DFT results

We ran r²SCAN+rVV10 on amorphous IGZO (Zn:Ga:In = 67:25:8) (remark: a learned potential made the glass) and found that its specific heat capacity in the harmonic approximation at 100 K is 0.224 J/(g K), its specific heat capacity in the harmonic approximation at 150 K is 0.318 J/(g K), its specific heat capacity in the harmonic approximation at 200 K is 0.389 J/(g K), its specific heat capacity in the harmonic approximation at 250 K is 0.441 J/(g K), its specific heat capacity in the harmonic approximation at room temperature is 0.478 J/(g K) and its specific heat capacity in the harmonic approximation at 400 K is 0.525 J/(g K).

We ran r²SCAN+rVV10 on AgBr4Cs5 (space group I4/mmm, tetragonal) and found that its electron eff. mass (ab plane) is 0.30 m_e.

We ran DFT (r2SCAN) on molybdenum diphosphide (MoP2) (space group Cmc21, orthorhombic) and found that its Drude plasma frequency in the a direction is 2.1 eV, its ħω_p,b is 1.8 eV and its c-axis plasma frequency is 2.4 eV.

We ran r²SCAN+rVV10 on the BeCdTe2(101) surface (space group I-42d, tetragonal) (terminated by a half layer of Te over Cd) and found that its γ_surf is 0.6 J m-2.

When BaCo2O5Y (space group P1, triclinic) is calculated with r²SCAN+U, the magnetisation μ0M is 0.062 T and the spin polarization at EF is 1 %.

When Zr2PtAl2 (space group P4/mbm) is calculated with DFT (r2SCAN), the electric field gradient (EFG) Vzz at zirconium nuclei is -6.69 ×10²¹ V/m², the η of the EFG at Zr is 0.18, the Zr quadrupolar coupling constant CQ (absolute value) is 28.5 MHz, the highest Zr NQR frequency is 8.48 MHz and the electric field gradient (EFG) Vzz at aluminum nuclei is 1.06 ×10²¹ V/m².

When ClH2KS (space group Pmma, orthorhombic) is calculated with r²SCAN + spin-orbit coupling, the bandgap (r2SCAN, SOC included) is 4.97 eV.

When interstitial neodymium in CuNdS2 (space group P21/c, monoclinic) (at the allowed chemical potentials that minimize its formation energy) is calculated with r²SCAN with HSE06 band edges (remark: further charges may be stable), the E_form (EF at midgap) is 4.24 eV.

When BaMg2Zn6 (space group Immm, orthorhombic) is calculated with DFT (r2SCAN), the electric field gradient (EFG) Vzz at barium nuclei is 3.68 ×10²¹ V/m², the η of the EFG at Ba is 0.25, the Ba quadrupolar coupling constant CQ (absolute value) is 21.0 MHz, the highest Ba NQR frequency is 10.6 MHz, the electric field gradient (EFG) Vzz at magnesium nuclei is -0.68 ×10²¹ V/m² and the η of the EFG at Mg is 0.91.

When Be2(BO3)I (space group R-3c) is calculated with r²SCAN shifted to the HSE06 gap + spin-orbit coupling, the long-wavelength refractive index is 1.78, the electronic contribution to the dielectric constant is 3.16, the refractive index at 589 nm is 1.81, the optical birefringence (λ → ∞) is 0.141, the double refraction for 589 nm light is 0.156 and the Abbe's number is 35.

We ran r²SCAN+rVV10 with HSE06 band edges on cubic CaF2(110) on orthorhombic CaTiO3(100), coincidence cell 2 and found that its valence band step from CaTiO3 to CaF2 is -1.94 eV and its conduction band step from CaTiO3 to CaF2 is 3.63 eV.

We ran r²SCAN+D3(BJ) on a two-dimensional (2D) nanosheet of As3BiS6 (space group P21/m, monoclinic) (2-layer) and found that its cleaving energy is 0.5 J m-2.

We ran r²SCAN+rVV10 on Pm-3m KMgF3(100) on P42/mnm GeO2(100) and found that its work of separation W_sep is 0.305 J m-2, its shortest interfacial contact distance is 2.37 Å and its dipole-induced potential shift at the interface is 0.0572 eV.

We ran DFT (r2SCAN) on AuB2Nb4S (space group P-6m2, hexagonal) and found that its imaginary dielectric function ε2 (interband only) at 3 eV is 19 and its imaginary dielectric function ε2 (interband only) at 5 eV is 10.

We ran DFT (r2SCAN) on HfIrRhZn (space group F-43m, cubic) and found that its average Hf Bader charge is 1.80 e, its average Rh Bader charge is -0.80 e, its average Ir Bader charge is -1.38 e and its average Zn Bader charge is 0.39 e.

We ran r²SCAN+U on CoLi2O4Sn (space group P2/m, monoclinic) and found that its E above hull is 17 meV per atom, its density is 5.34 g cm⁻³ and its formation energy E_f calculated with spin–orbit coupling (SOC) is -1.890 eV atom⁻¹.

When Cl3FFe2 (space group C2/m, monoclinic) is calculated with r²SCAN+U+rVV10, the electric field gradient (EFG) Vzz at fluorine nuclei is -5.52 ×10²¹ V/m² and the η of the EFG at F is 0.26.

We ran r²SCAN+rVV10 shifted to the HSE06 gap on C16H12N2O6Zn (space group P-1, triclinic) and found that its direct-transition absorption onset at α = 1 × 10⁴ cm⁻¹ is 4.02 eV, its calculated absorption edge offset above Eg is 0.25 eV, its direct-transition absorption onset at α = 10 × 10⁴ cm⁻¹ is 4.18 eV, its 589 nm absorption coefficient due to k-conserving transitions is 0.00 per μm and its ideal solar conversion efficiency of a 0.5 micron thick PV cell without phonon-assisted absorption is 0.0 %.

We ran DFT (r2SCAN) on Al3TaTi4 (space group P4/mmm, tetragonal) and found that its CIE L* is 80, its color coordinate a* is -1, its b* is 3 and its chroma (C*ab) is 3.

When C12H22CdCl2N4S2 (space group P-1, triclinic) is calculated with r²SCAN+rVV10, the N–H nearest-neighbor distance is 1.03 Å, the H–C nearest-neighbor distance is 1.09 Å, the N–C nearest-neighbor distance is 1.18 Å, the C–S nearest-neighbor distance is 1.63 Å, the H–Cl nearest-neighbor distance is 2.08 Å and the N–Cd nearest-neighbor distance is 2.33 Å.

We ran DFT (r2SCAN) on Fe2SnY6 (space group Immm, orthorhombic) and found that its size of the spin moment per yttrium atom with spin-orbit interaction included is 0.19 μB and its total spin magnetic moment with spin-orbit coupling is 1.77 μB per formula unit.

We ran r²SCAN+U on O7P2W (space group P21, monoclinic) and found that its stiffness matrix element C11 is 150 GPa, its stiffness matrix element C12 is 50.8 GPa, its stiffness matrix element C13 is 51.2 GPa, its stiffness matrix element C22 is 114 GPa, its stiffness matrix element C23 is 78.4 GPa and its stiffness matrix element C33 is 94.4 GPa.

We ran DFT (r2SCAN) on C2STi4 (space group Cmcm, orthorhombic) and found that its intraband plasma frequency is 2.68 eV, its Fermi velocity vF (rms) is 2.45 ×10⁵ m/s, its ρλ is 17.9 ×10⁻¹⁶ Ω m², its smallest intraband plasma frequency is 2.18 eV, its Drude plasma energy (maximum over directions) is 3.36 eV and its product of bulk resistivity and mean free path (ρ0λ) along the optimal axis is 12.0 ×10⁻¹⁶ Ω m².

When a-Mg0.7B0.3O1.15/1L-WS2 is calculated with r²SCAN with hybrid band edges (remark: a learned potential made the glass; this method failed its lab check), the conduction band step from WS2 to Mg0.7B0.3O1.15 is 3.022 eV and the valence band step from Mg0.7B0.3O1.15 to WS2 is 1.932 eV.